Calculated properties

[DFT (PBEsol)] CrMnNb2 [Fm-3m]: unit-cell volume (Z = 4) = 225.7 Å³
[DFT (PBE)] RuAl2 [P6422]: unit-cell volume = 126.6 Å³, number of formula units Z = 3
[r2SCAN meta-GGA] GeIrV [Pnma]: unit-cell volume = 179.0 Å³, number of atoms in the cell = 12
[r2SCAN meta-GGA] Lu5Rh3 [P63/mcm]: unit-cell volume (16 atoms) = 343.8 Å³
[r2SCAN meta-GGA] P12Zr [Fm-3m]: unit-cell volume = 1017 Å³, number of atoms in the cell = 52
[GFN1-xTB (tight binding)] As4BIn4P [Imm2]: unit-cell volume (20 atoms) = 474.4 Å³, volume per atom = 23.72 Å³
[DFT (PBE)] O5Ta2 [Pmmn]: unit-cell volume (Z = 2) = 194.2 Å³, volume per atom = 13.87 Å³
[r2SCAN+rVV10] C22H28Cd2Cl2N4O6 [P-1]: unit-cell volume = 675.8 Å³, number of formula units Z = 1
[DFT (PBE)] NiSc [Pm-3m]: unit-cell volume = 31.82 Å³, number of atoms in the cell = 2
[DFT (PBEsol)] Ba6Mo3O14 [P3]: unit-cell volume = 403.2 Å³, number of atoms in the cell = 23, volume per atom = 17.53 Å³
[r2SCAN+D3(BJ)] Ga2O3 [Pnma]: unit-cell volume = 226.3 Å³, number of formula units Z = 4, volume per atom = 11.31 Å³
[r2SCAN meta-GGA] Al8HfMn4 [I4/mmm]: unit-cell volume = 384.5 Å³, number of atoms in the cell = 26
[r2SCAN meta-GGA] F6LiRbZr [Immm]: unit-cell volume (Z = 4) = 545.8 Å³
[TM] AlPS2Se2 [C2]: unit-cell volume = 283.3 Å³, number of formula units Z = 2, volume per atom = 23.61 Å³
[r2SCAN meta-GGA] HfSi4Ti2V [Pmmm]: unit-cell volume = 118.1 Å³, number of atoms in the cell = 8
[PET-OMAD-S (machine-learned potential)] CdHg3S4 [Fmm2]: unit-cell volume = 805.3 Å³, number of formula units Z = 4